When RuCa2H6 [Fm-3m] is calculated with r²SCAN, the √⟨u²⟩ per Cartesian component for Ca at 0 K is 0.050 Å, the √⟨u²⟩ per Cartesian component for Ru at 0 K is 0.035 Å and the √⟨u²⟩ per Cartesian component for H at 0 K is 0.140 Å.